Computed values

r2SCAN+U+rVV10 predicts that Rb2AgCrCl6 in P-3m1 has an energy of formation of -1.62 eV/atom.
r2SCAN gives Ir on an amorphous Al2O3 substrate (remark: a learned potential made the glass) a work function of the parted electrode of 5.189 eV and a unrelaxed work of separation of 1.412 J/m².
r2SCAN+rVV10 gives monoclinic BiAsO3 in P2_1/c, monoclinic a hole mass (at 14° from the normal to the bc plane) of 1.2 m_e, a hole mass (along b) of 1.4 m_e and a hole mass (at 14° from c) of 2.5 m_e.
vdW-DF-C09 gives tetragonal ZnPbSbF in P4/nmm, tetragonal a volume of 21.1 Å³/atom.
r2SCAN gives the point defect Cl_O in scheelite gadolinium vanadate (1 out of 16) a net spin moment of the cell of 29 μB and a largest spin moment on one atom of 6.758 μB.
r2SCAN predicts that tetragonal Zr-Fe-Al compound ZrFe4Al8 in I4/mmm, tetragonal has a highest phonon frequency of 451 cm-1, a mean phonon frequency of 259 cm-1, a Debye temperature of the mean phonon frequency of 497 K, a widest phonon gap of 14 cm-1, a zero point energy of 48.2 meV/atom and an isochoric specific heat at 298 K of 0.532 J/(g K).
HSE06 + spin-orbit coupling gives n-type carriers in orthorhombic Sr3SiO in Imma, orthorhombic a highest power factor over relaxation time (300 K) of 4.4 ×10¹⁰ W/(m K² s), a highest power factor over relaxation time (600 K) of 12 ×10¹⁰ W/(m K² s) and a highest power factor over relaxation time (900 K) of 20 ×10¹⁰ W/(m K² s).
r2SCAN+rVV10 gives tetragonal barium indium selenide BaIn2Se4 in I422, tetragonal a mean Bader charge (Ba) of 1.50 e, a mean Bader charge (In) of 1.12 e and a mean Bader charge (Se) of -0.93 e.